DFT results

r2SCAN gives AuGe2 (Pnnm, orthorhombic) an absorption of a small sphere in water (400 to 700 nm) of 8.6 μm²/μm³ and an absorption of a small sphere in water (700 to 1350 nm) of 4.6 μm²/μm³.